Simulation summary

Within r²SCAN, AlBa3 in Pnma is found to have a unit cell volume (Z = 4) of 820.3 Å³.
Within HISS, Ga4AuCuLa6 in I4/mmm is found to have a volume of the conventional unit cell (24 atoms) of 644.7 Å³ and a volume per atom of 26.86 Å³.
PdLi3 in Pm-3m was studied in r2SCAN+rVV10, where its cell volume (Z = 1) equals 57.48 Å³.
LuNaS2 in R-3m was studied in rev-vdW-DF2, where its unit cell volume (hexagonal axes, Z = 3) equals 257.4 Å³ and its volume per atom equals 21.45 Å³.
Ga2CuAgS2Te2 in C2 was studied in SevenNet-l3i5 (machine-learned potential), where its unit cell volume (Z = 2) equals 399.7 Å³.
Th5Be3Si3 in Amm2 was studied in r²SCAN, where its conventional cell volume equals 481.6 Å³ and its number of atoms in the cell equals 22.
Within GGA-PBEsol, ZnCd3S3Te in Cm is found to have a unit cell volume of 406.3 Å³ and a number of formula units Z of 2.
GaNd3O6 in Cmc21 was studied in r²SCAN, where its volume of the conventional unit cell equals 597.6 Å³, its number of formula units Z equals 4 and its volume per atom equals 14.94 Å³.
Within r2SCAN+U, Ag2Mg2FeP3O12 in C2/c is found to have a cell volume V (Z = 4) of 876.8 Å³.
B1 InAs was studied in PBE+D3, where its conventional cell volume equals 186.8 Å³, its number of formula units Z equals 4 and its volume per atom equals 23.35 Å³.
Rh4VMn3 in Im-3m was studied in r²SCAN, where its unit-cell volume equals 222.2 Å³ and its number of atoms in the cell equals 16.
GaIn2Sb3 in P3m1 was studied in GGA-PBEsol, where its unit cell volume equals 195.8 Å³ and its number of atoms in the cell equals 6.